compound; symmetry; theory; remark; result
Cu1 Pa1 Te4 Tl1; P2_1/m; r2SCAN+rVV10; -; "unit cell volume (14 atoms) 416.4 Å³; volume per atom 29.74 Å³"
Co1 Cu4 Ni2; Immm; MACE-MPA-0 (machine-learned potential); -; "cell volume V 161.4 Å³; number of formula units Z 2"
rock-salt GeSe; Fm-3m; r2SCAN+rVV10; -; "unit cell volume 174.9 Å³; number of formula units Z 4"
CdRuGa; Cmcm; r2SCAN meta-GGA; doubtful; "unit cell volume 207.4 Å³; number of formula units Z 4; volume per atom 17.28 Å³"